Computed values

| compound | space group | theory | remark | result |
|---|---|---|---|---|
| Cu₄I₂O | Cmme | r²SCAN+rVV10 | - | conventional cell volume (Z = 4) 587.4 Å³ |
| Mg3SiS4Br2 | I41/amd | DFT (r2SCAN) | - | conventional cell volume 1670 Å³; number of atoms in the cell 80; volume per atom 20.88 Å³ |
| AlAuSi₂V₄ | P6̄m2 | DFT (LDA) | - | conventional cell volume (8 atoms) 117.1 Å³ |
| La3HfN4 | R-3m | DFT (r2SCAN) | - | conventional cell volume (hexagonal axes, Z = 3) 392.4 Å³ |
| BiCaCl₆Cs | P312 | r²SCAN+rVV10 | - | conventional cell volume 324.5 Å³; number of formula units Z 1; volume per atom 36.06 Å³ |
| C₃GaNSi₃ | C222₁ | DFT (r2SCAN) | - | conventional cell volume (32 atoms) 336.6 Å³ |
| CoPtSi₄ | P4/mmm | SevenNet-0 (machine-learned potential) | - | conventional cell volume (6 atoms) 86.79 Å³ |
| VAu2 | Cmcm | B3LYP | - | conventional cell volume 217.3 Å³; number of atoms in the cell 12; volume per atom 18.11 Å³ |
| Bi₃F₁₆Rb₄Sb | P1 | DFT-PBEsol | - | conventional cell volume (Z = 2) 790.1 Å³ |
| rutile O₂Ti | P4₂/mnm | DFT-PBE | - | conventional cell volume (Z = 2) 64.24 Å³; volume per atom 10.71 Å³ |
| Al₂B₄N₅P | Cm | rVV10 | - | conventional cell volume (24 atoms) 297.2 Å³ |
| CdGeNi₄ | P6̄m2 | DFT-PBEsol | - | conventional cell volume (6 atoms) 73.79 Å³ |
| SrSbBr | Fdd2 | PET-MAD-S 1.6 (machine-learned potential) | - | conventional cell volume (24 atoms) 848.8 Å³ |
| InN₅Sc₄ | R3̄m | DFT (r2SCAN) | - | conventional cell volume (hexagonal axes, 30 atoms) 348.8 Å³ |
| Sb₂Zr | Pnnm | DFT (r2SCAN) | - | conventional cell volume (24 atoms) 594.7 Å³ |
| Hg₂O₄U | Cmmm | r²SCAN+rVV10 | - | conventional cell volume 268.7 Å³; number of atoms in the cell 14 |
| MgZnCd2O4 | Pm | DFT-PBEsol | - | conventional cell volume 111.3 Å³; number of formula units Z 1 |
| BF₄Na | P2₁/m | DFT (r2SCAN) | - | conventional cell volume 138.4 Å³; number of atoms in the cell 12; volume per atom 11.53 Å³ |
| Au₂Sc | I4/mmm | DFT (r2SCAN) | - | conventional cell volume (Z = 2) 110.0 Å³ |
| KNa₂O₄Sb | P2/c | DFT-PBEsol | - | conventional cell volume 214.4 Å³; number of formula units Z 2; volume per atom 13.40 Å³ |
| O₂Si | I4₁/amd | rigid-ion Morse (force field) | doubtful: it relaxed to a cell whose proportions differ from the given one's by over 8% | conventional cell volume 107.6 Å³; number of formula units Z 4 |
| Cs₄STe | I4̄m2 | r²SCAN+rVV10 | - | conventional cell volume 868.3 Å³; number of formula units Z 2; volume per atom 72.36 Å³ |
| zinc-blende ZnSe | F-43m | DFT (LDA) | - | conventional cell volume (Z = 4) 171.5 Å³; volume per atom 21.44 Å³ |
| GeSnTe₃ | P3̄1m | rev-vdW-DF2 | - | conventional cell volume (10 atoms) 316.6 Å³ |
| Ba₃O₈Sr₃Zr | C2/m | rigid-ion Morse (force field) | - | conventional cell volume (30 atoms) 583.2 Å³ |
| Hf₂N₄YZr | P2₁/m | DFT (r2SCAN) | - | conventional cell volume (Z = 2) 197.8 Å³ |
| Ag₂Cd₅Ir₄Mg | I4/mmm | DFT (r2SCAN) | - | conventional cell volume 405.6 Å³; number of atoms in the cell 24 |
| BaCuGe₂Si | I4mm | DFT-PBEsol | - | conventional cell volume (Z = 2) 197.5 Å³ |
| Br₅C₂F₆SeTa | Cmc2₁ | r²SCAN+D3(BJ) | - | conventional cell volume (Z = 4) 1413 Å³ |
| CuNi₂Ru | Cmmm | MACE-MPA-0 (machine-learned potential) | - | conventional cell volume (8 atoms) 96.66 Å³ |
| AuCo₂Zn | C2/m | PET-OMat-S (machine-learned potential) | - | conventional cell volume 108.3 Å³; number of formula units Z 2 |
| AlCa₃Mg₂ | P4/mmm | DFT (r2SCAN) | - | conventional cell volume 175.3 Å³; number of formula units Z 1 |